First-principles data

crystal	symmetry	method	net moment [μB/formula unit]
hexagonal Na2Bi	P-62c, #190	r²SCAN	0.00